Compound; Symmetry; Theory; E_hull [meV per atom]; E_coh per atom [eV per atom]; Volumetric mass density [g/cm^3]; E_form (SOC) [eV per atom]
Cl3HgTl; Pnma; r2SCAN+rVV10; 0.0; 2.43; 6.34; -0.979